Computed values

Pt2AlCrO8 [Immm, No. 71] was studied in r2SCAN meta-GGA, where its elastic constant (C11) equals 515 GPa, its elastic constant (C12) equals 117 GPa, its elastic constant (C13) equals 203 GPa, its elastic constant (C22) equals 596 GPa, its elastic constant (C23) equals 45.4 GPa and its elastic constant (C33) equals 436 GPa.